First-principles data

Task: estimate the r²SCAN result for monoclinic YMo2SbO9 (No. 15).
Answer: average Bader charge of Y 2.37 e, average Bader charge of Mo 2.75 e, average Bader charge of Sb 2.02 e and average Bader charge of O -1.10 e

Task: estimate the r2SCAN+rVV10 result for RbK2AlAs2 (Ibam).
Answer: average Bader charge of Rb 0.71 e, average Bader charge of K 0.75 e, average Bader charge of Al 1.91 e and average Bader charge of As -2.06 e

Q: What does r²SCAN give for double perovskite Sr2InSbO6?
A: The average Bader charge of Sr is 1.63 e, the average Bader charge of In is 2.01 e, the average Bader charge of Sb is 3.06 e and the average Bader charge of O is -1.39 e.

Q: What does r²SCAN give for monoclinic Sr2BiAlO6 (No. 14)?
A: The average Bader charge of Sr is 1.62 e, the average Bader charge of Bi is 2.62 e, the average Bader charge of Al is 2.60 e and the average Bader charge of O is -1.41 e.

Task: estimate the r²SCAN result for orthorhombic CaAgO2 (No. 67).
Answer: average Bader charge of Ag 0.83 e, average Bader charge of Ca 1.57 e and average Bader charge of O -1.20 e

Task: estimate the r²SCAN result for tetragonal FePd3Pt12 (No. 123).
Answer: average Bader charge of Fe 1.06 e, average Bader charge of Pd 0.18 e and average Bader charge of Pt -0.13 e

Task: estimate the r²SCAN result for tetragonal Y2Ni3CuGa4 (No. 115).
Answer: average Bader charge of Y 1.75 e, average Bader charge of Ni -0.76 e, average Bader charge of Cu -0.44 e and average Bader charge of Ga -0.20 e

Q: What does r2SCAN+U give for monoclinic Np2BrCl5 (No. 6)?
A: The average Bader charge of Np is 2.11 e, the average Bader charge of Br is -0.65 e and the average Bader charge of Cl is -0.71 e.